Simulation summary

wurtzite CdO (P63mc); HSE06 + SOC; intrinsic Seebeck coefficient at 600 K with DOS scattering: -904 μV K⁻¹; intrinsic Seebeck coefficient at 900 K with DOS scattering: -591 μV K⁻¹
CaAuAs (P63/mmc); r²SCAN + SOC (remark: The undoped crystal's own electrons and holes change the coefficient by 10 μV/K or more up to 10²⁰ per cm³ at 300 K, up to 10²⁰ at 600 K and up to 10²⁰ at 900 K, and the second set's often at heavier doping and lower temperature too. Those values hang on the overlap, and on giving electrons and holes the same relaxation time. r2SCAN can close a real gap); intrinsic Seebeck coefficient at 300 K with DOS scattering: 10 μV K⁻¹; intrinsic Seebeck coefficient at 600 K with DOS scattering: 3 μV K⁻¹; intrinsic Seebeck coefficient at 900 K with DOS scattering: 3 μV K⁻¹
orthorhombic HfTi2N4 (Cmcm); r²SCAN + SOC (remark: The undoped crystal's own electrons and holes change the coefficient by 10 μV/K or more up to 10²¹ per cm³ at 300 K, up to 10²¹ at 600 K and up to 10²¹ at 900 K, and the second set's often at heavier doping and lower temperature too. Those values hang on the overlap, and on giving electrons and holes the same relaxation time. r2SCAN can close a real gap. HSE06 gives these bands no gap); intrinsic Seebeck coefficient at 300 K with DOS scattering: -8 μV K⁻¹; intrinsic Seebeck coefficient at 600 K with DOS scattering: -22 μV K⁻¹; intrinsic Seebeck coefficient at 900 K with DOS scattering: -30 μV K⁻¹
rhombohedral AlSiSe (R-3m); r²SCAN + SOC; intrinsic Seebeck coefficient at 900 K with DOS scattering: 262 μV K⁻¹
Mo3Al8 (C2/m); r²SCAN + SOC (remark: The undoped crystal's own electrons and holes change the coefficient by 10 μV/K or more up to 10²⁰ per cm³ at 300 K, up to 10²¹ at 600 K and up to 10²¹ at 900 K, and the second set's often at heavier doping and lower temperature too. Those values, of which some even have their sign reversed, hang on the overlap, and on giving electrons and holes the same relaxation time. HSE06 gives these bands a gap of 0.18 eV); intrinsic Seebeck coefficient at 300 K with DOS scattering: -85 μV K⁻¹; intrinsic Seebeck coefficient at 600 K with DOS scattering: -76 μV K⁻¹; intrinsic Seebeck coefficient at 900 K with DOS scattering: -69 μV K⁻¹
trigonal Ge3Te2Se (P-3m1); r²SCAN + SOC (remark: The undoped crystal's own electrons and holes change the coefficient by 10 μV/K or more up to 10¹⁸ per cm³ at 300 K, up to 10¹⁹ at 600 K and up to 10²⁰ at 900 K, and the second set's often at heavier doping and lower temperature too. Those values hang on the gap, and on giving electrons and holes the same relaxation time. r2SCAN usually makes a gap too narrow. HSE06 gives these bands a gap of 0.29 eV); intrinsic Seebeck coefficient at 900 K with DOS scattering: 67 μV K⁻¹
stannite Ag2CdSnSe4; HSE06 + SOC; intrinsic Seebeck coefficient at 600 K with DOS scattering: -549 μV K⁻¹; intrinsic Seebeck coefficient at 900 K with DOS scattering: -358 μV K⁻¹
Mo3Se4S2 (P3m1); HSE06 + SOC; intrinsic Seebeck coefficient at 600 K with DOS scattering: -569 μV K⁻¹; intrinsic Seebeck coefficient at 900 K with DOS scattering: -409 μV K⁻¹
SrSbSe2F (P4/nmm); r²SCAN + SOC (remark: The undoped crystal's own electrons and holes change the coefficient by 10 μV/K or more up to 10¹⁹ per cm³ at 300 K, up to 10¹⁹ at 600 K and up to 10²⁰ at 900 K, and the second set's often at heavier doping and lower temperature too. Those values, of which some even have their sign reversed, hang on the gap, and on giving electrons and holes the same relaxation time. r2SCAN usually makes a gap too narrow. HSE06 gives these bands a gap of 0.06 eV); intrinsic Seebeck coefficient at 300 K with DOS scattering: 51 μV K⁻¹; intrinsic Seebeck coefficient at 600 K with DOS scattering: 53 μV K⁻¹; intrinsic Seebeck coefficient at 900 K with DOS scattering: 45 μV K⁻¹
monoclinic bismuth diselenide (BiSe2) (C2/m); r²SCAN + SOC (remark: The undoped crystal's own electrons and holes change the coefficient by 10 μV/K or more up to 10¹⁹ per cm³ at 600 K and up to 10²⁰ at 900 K, and the second set's often at heavier doping and lower temperature too. Those values, of which some even have their sign reversed, hang on the gap, and on giving electrons and holes the same relaxation time. r2SCAN usually makes a gap too narrow. HSE06 gives these bands a gap of 0.45 eV); intrinsic Seebeck coefficient at 300 K with DOS scattering: -438 μV K⁻¹; intrinsic Seebeck coefficient at 600 K with DOS scattering: -262 μV K⁻¹; intrinsic Seebeck coefficient at 900 K with DOS scattering: -178 μV K⁻¹
trigonal YCu3S3 (P-31m); r²SCAN + SOC; intrinsic Seebeck coefficient at 900 K with DOS scattering: 499 μV K⁻¹
monoclinic Ca2PtSnO6 (P2_1/c); r²SCAN + SOC; intrinsic Seebeck coefficient at 900 K with DOS scattering: -356 μV K⁻¹